CoSi2/GaN(10-10) stack
functional: r2SCAN
interface energy: 1.72 J/m²

TiSi2 on InAlAs2(001)
functional: r2SCAN
interface energy: 1.29 J/m²

Hf5Si3/6H-SiC(000-1) stack
functional: r2SCAN
interface energy: 1.71 J/m²

Zr2Si/β-Ga2O3(100) stack
functional: r2SCAN
interface energy: -1.62 J/m²

In/GaAs(001) stack
functional: r2SCAN
interface energy: 0.284 J/m²

IrGe on GaSb(110)
functional: r2SCAN
interface energy: 0.67 J/m²

Mg/Ga2AsSb(001) stack
functional: r2SCAN
interface energy: -0.18 J/m²

ScRh3/Si(111) stack
functional: r2SCAN
interface energy: -1.69 J/m²

TaRu/ZnTe(110) stack
functional: r2SCAN
interface energy: 0.75 J/m²

PdIn/diamond(001) stack
functional: r2SCAN
interface energy: 4.59 J/m²

Ir/BP(001) stack
functional: r2SCAN
interface energy: 1.03 J/m²

Ni2Si/BP(110) stack
functional: r2SCAN
interface energy: 2.01 J/m²

ZrSi2/AlGaAs2(110) stack
functional: r2SCAN
interface energy: 0.82 J/m²

ZrIr2/3C-SiC(001) stack
functional: r2SCAN
interface energy: 1.08 J/m²

TiS/Ge(110) stack
functional: r2SCAN
interface energy: 1.12 J/m²

Be/GaAs(110) stack
functional: r2SCAN
interface energy: 1.73 J/m²